Calculated properties

With r2SCAN, we obtain for hexagonal CaIrB [P-6m2, #187] an E_hull of 40 meV per atom, a cohesive energy of the solid of 5.75 eV per atom, an electronic density of states at the Fermi level N(EF) of 0.36 per eV per atom, a bare electronic specific heat coefficient γ of 2.52 mJ/(mol K²), a ρ of 8.03 g/cc and an E_form (SOC) of -0.591 eV per atom.
Calculations on triclinic ScZr3Sn [P-1, #2] with r2SCAN yield an E_hull of 104 meV per atom, a cohesive energy of the solid of 5.14 eV per atom, an electronic density of states at the Fermi level N(EF) of 0.74 per eV per atom, a bare electronic specific heat coefficient γ of 8.65 mJ/(mol K²), a ρ of 6.34 g/cc and an E_form (SOC) of -0.273 eV per atom.
With r2SCAN, we obtain for BaSrPd4Si2 [P-6m2] an E_hull of 66 meV per atom, a cohesive energy of the solid of 4.42 eV per atom, an electronic density of states at the Fermi level N(EF) of 0.49 per eV per atom, a bare electronic specific heat coefficient γ of 9.28 mJ/(mol K²) and a ρ of 6.71 g/cc.
With r2SCAN, we obtain for tetragonal NiCuP [P4/nmm, #129] an E_hull of 61 meV per atom, a cohesive energy of the solid of 4.24 eV per atom, an electronic density of states at the Fermi level N(EF) of 0.60 per eV per atom, a bare electronic specific heat coefficient γ of 4.26 mJ/(mol K²) and a ρ of 7.05 g/cc.